Simulation summary

Task: estimate the PET-OMat-S (machine-learned potential) result for delta-Pd₂Al₃ (P3̄m1, #164).
Answer: cell volume V 81.31 Å³ and number of formula units Z 1

Q: What does PET-OMAD-S (machine-learned potential) give for C5 Ti6 (C2/m, #12)?
A: The unit cell volume is 239.1 Å³, the number of formula units Z is 2 and the volume per atom is 10.87 Å³.

Q: What does r2SCAN+U give for Mn1 O3 Se1 (Pnma, #62)?
A: The conventional cell volume is 248.4 Å³ and the number of atoms in the cell is 20.

Q: What does rev-vdW-DF2 give for Mg1 Se2 Sn1 (P6̄m2, #187)?
A: The unit cell volume (8 atoms) is 265.7 Å³ and the volume per atom is 33.21 Å³.